Calculated properties

compound	space group	theory	remark	enthalpy of mixing ΔH_mix from the Fm-3m end members ZrCo₂Al and ZrCo₂In [meV atom⁻¹]
orthorhombic Zr₃Co₆Al₂In	Immm, no. 71	hybrid DFT (HSE06)	doubtful	1.072